Computed values

compound, space group, theory, electronic permittivity, refractive index, birefringence, reflectance below the gap, electronic polarisability [Å³ per formula unit]
tetragonal Mg₃₀CdZnO₃₂, P4/mmm, DFT-HSE06, 3.07, 1.75, 0.005, 0.075, 59.0